DFT results

1. BaIn4 (space group I4/mmm), (101) surface, ending in Ba over In and, on the other side, ending in In over In and In: r2SCAN average surface energy 0.63 J m⁻², mean tensile surface stress averaged over in-plane directions 0.7 N/m